| Formula | Space group | Case | Functional | Outward relaxation of surface O atoms relative to the slab center [Å] |
|---|---|---|---|---|
| scandium sulfate | No. 167 | (01-12) facet, top layer O, then SO2 | r2SCAN | -0.03 |